Simulation summary

crystal; symmetry; system; method; remark; result; measured
strontium orthogermanate; Pna2_1; O self-interstitial; HSE06 hybrid DFT; -; "(+1/+2) defect level above the top of the valence band 0.74 eV; (+1/+2) defect level below the bottom of the conduction band 4.74 eV; (0/+1) defect level above the top of the valence band 0.78 eV; (0/+1) defect level below the bottom of the conduction band 4.69 eV; (-2/0) defect level above the top of the valence band 2.55 eV; (-2/0) defect level below the bottom of the conduction band 2.92 eV"; -
Bi2O6PdZr; C2; Pd-on-Bi antisite defect; HSE06 hybrid DFT; -; "(-1/0) defect level above the top of the valence band 0.26 eV; (-1/0) defect level below the bottom of the conduction band 2.35 eV; (-2/-1) defect level above the top of the valence band 0.92 eV; (-2/-1) defect level below the bottom of the conduction band 1.70 eV; (-3/-2) defect level above the top of the valence band 2.44 eV; (-3/-2) defect level below the bottom of the conduction band 0.18 eV"; -
Ba3N2Sb2Sr3; P6_3/mmc; Sb-on-N antisite defect; HSE06 hybrid DFT; -; "(0/+2) defect level above the top of the valence band 0.28 eV; (0/+2) defect level below the bottom of the conduction band 1.07 eV"; -
Ba2InSbO6; Fm-3m; K on Ba's site; DD-RSH-CAM; further charges may be stable; "(-1/0) defect level above the top of the valence band 1.33 eV; (-1/0) defect level below the bottom of the conduction band 2.54 eV"; -
24R-silicon carbide; -; substitutional Al on the Si site, 3a (0, 0, 0.71); HSE06 hybrid DFT; further charges may be stable; "(-1/0) defect level above the top of the valence band 0.35 eV; (-1/0) defect level below the bottom of the conduction band 2.26 eV"; SiC (6H, P63mc): defect level above the valence band 239 meV (for Al, acceptor), defect level above the valence band 0.28 eV (for Al, acceptor, first of three split levels, electroluminescence)
AgAlMg2Te4; I-42m; H interstitial; HSE06 hybrid DFT; -; "(-1/+1) defect level above the top of the valence band 1.21 eV; (-1/+1) defect level below the bottom of the conduction band 1.47 eV"; -
alpha-aluminum oxide; R-3c; substitutional Ca on the Al site neighboring a missing Al atom; HSE06 hybrid DFT; "Ca_Al–v_Al(0) can rearrange into a lower defect; Ca_Al–v_Al(-1) can rearrange into a lower defect; Ca_Al–v_Al can rearrange into a lower defect"; "(-1/0) defect level above the top of the valence band 1.63 eV; (-1/0) defect level below the bottom of the conduction band 6.47 eV"; -
Mg4TiN4; P-1; interstitial Mg; HSE06 hybrid DFT; further charges may be stable; "(+1/+2) defect level above the top of the valence band 1.94 eV; (+1/+2) defect level below the bottom of the conduction band 0.85 eV"; -
O8Sr6Zr; Fm-3m; Zr self-interstitial; r²SCAN with HSE06 band edges; -; "(-1/0) defect level above the top of the valence band 5.05 eV; (-1/0) defect level below the bottom of the conduction band 0.25 eV; (-2/-1) defect level above the top of the valence band 5.08 eV; (-2/-1) defect level below the bottom of the conduction band 0.22 eV"; -
gallium vanadate; C2/m; substitutional Si on the Ga site; HSE06 hybrid DFT; further charges may be stable; "(0/+1) defect level above the top of the valence band 2.50 eV; (0/+1) defect level below the bottom of the conduction band 1.21 eV"; -
Ag2GeHgS4; I-42m; missing Hg atom; HSE06 hybrid DFT; further charges may be stable; "(0/+2) defect level above the top of the valence band 0.24 eV; (0/+2) defect level below the bottom of the conduction band 0.98 eV; (-2/0) defect level above the top of the valence band 0.51 eV; (-2/0) defect level below the bottom of the conduction band 0.71 eV"; -
BaSc2Te4; Pnma; missing Sc atom, direct coordinates 0.06 0.25 0.39, Wyckoff symbol 4c; r²SCAN+rVV10 with HSE06 band edges; further charges may be stable; "(-1/+1) defect level above the top of the valence band 0.13 eV; (-1/+1) defect level below the bottom of the conduction band 0.91 eV; (-2/-1) defect level above the top of the valence band 0.27 eV; (-2/-1) defect level below the bottom of the conduction band 0.77 eV; (-3/-2) defect level above the top of the valence band 0.39 eV; (-3/-2) defect level below the bottom of the conduction band 0.65 eV"; -
AlCuHg2S4; I-4; substitutional Mg on the Cu site; r²SCAN with HSE06 band edges; -; "(0/+1) defect level above the top of the valence band 1.33 eV; (0/+1) defect level below the bottom of the conduction band 0.01 eV"; -
potassium hexafluoroarsenate; R-3m; substitutional Ge on the As site; DD-RSH-CAM; further charges may be stable; "(0/+1) defect level above the top of the valence band 4.27 eV; (0/+1) defect level below the bottom of the conduction band 8.95 eV; (-1/0) defect level above the top of the valence band 5.31 eV; (-1/0) defect level below the bottom of the conduction band 7.90 eV"; -
strontium tungstate; P4/nbm; substitutional N on the O site; HSE06 hybrid DFT; further charges may be stable; "(+2/+3) defect level above the top of the valence band 1.02 eV; (+2/+3) defect level below the bottom of the conduction band 4.32 eV; (+1/+2) defect level above the top of the valence band 1.35 eV; (+1/+2) defect level below the bottom of the conduction band 3.99 eV; (0/+1) defect level above the top of the valence band 2.41 eV; (0/+1) defect level below the bottom of the conduction band 2.93 eV"; -
amorphous Al2SiO5; -; Nb on Al's site, mean over sites; r2SCAN meta-GGA; "the same calculation in HSE06 failed its lab check; a learned potential made the glass"; "(+1/+2) defect level above the top of the valence band 1.57 eV; (0/+1) defect level above the top of the valence band 2.85 eV; (-1/0) defect level above the top of the valence band 3.65 eV; (-1/+1) defect level above the top of the valence band 3.25 eV"; -